Calculated properties

formula  space group  theory  remark  result
C8HF7N2  P32  r2SCAN+rVV10 shifted to the HSE06 gap  -  refractive index at 589 nm (across c) 1.79; refractive index at 589 nm (along c) 1.60
terbium phosphate (100) (I4₁/amd)/indium monoselenide (0001) (R3m) heterostructure  -  r2SCAN+rVV10 with HSE06 band edges  4f levels left out  valence offset (film less substrate) -3.12 eV; conduction offset (film less substrate) 3.66 eV
LiNbO2  P63/mmc  AM05+SOC  -  calculated widest gap near the Fermi level 1.586 eV; calculated gap between filled and empty levels 1.586 eV
TiAlN₂ (001) (P4/mmm) [rock salt (100)]/copper cadmium tin sulfide (001) (I4̄2m) junction  -  r2SCAN+rVV10  this method failed a lab check: work of separation  work of separation 1.84 J/m²
trigonal Ti₂C  R3̄m  r2SCAN  -  absorption of a small sphere in water (400 to 700 nm) 17 μm²/μm³; absorption of a small sphere in water (700 to 1350 nm) 6.0 μm²/μm³
HgZn₃S₂Te₂  P3m1  SevenNet-l3i5 (machine-learned potential)  -  elastic constant C44 12.76 GPa; Poisson's ratio (Hill average) 0.365; longitudinal speed of sound in a polycrystal 3.385 km/s; transverse speed of sound in a polycrystal 1.563 km/s; elastic Debye temperature 175.7 K
MgHfPdZn  F4̄3m  r2SCAN  -  nearest neighbours (Hf–Pd) 2.80 Å; nearest neighbours (Mg–Pd) 2.80 Å; nearest neighbours (Mg–Zn) 2.80 Å
CaBi₂O₆  P3̄1m  r2SCAN  -  highest phonon frequency 597 cm-1; highest longitudinal phonon frequency at gamma 595 cm-1; mean phonon frequency 326 cm-1; Debye temperature of the mean phonon frequency 625 K; widest phonon gap 64 cm-1; zero point energy 60.5 meV/atom